Computed values

Mg4PdIn (I4/mcm) by DFT-r2SCAN -> width of the hyperbolic region 0.00 eV, average interband dielectric loss factor ε″ over the 800–2500 nm band 45
NiRh4Zn5 (P4/mmm) by DFT-r2SCAN -> width of the hyperbolic region 0.00 eV, average interband dielectric loss factor ε″ over the 800–2500 nm band 23
Sr2Cu3Si (Pmm2) by DFT-r2SCAN -> width of the hyperbolic region 0.00 eV, average interband dielectric loss factor ε″ over the 800–2500 nm band 29
CaPt2Zn4 (P4_2/mnm) by DFT-r2SCAN -> width of the hyperbolic region 0.00 eV, average interband dielectric loss factor ε″ over the 800–2500 nm band 27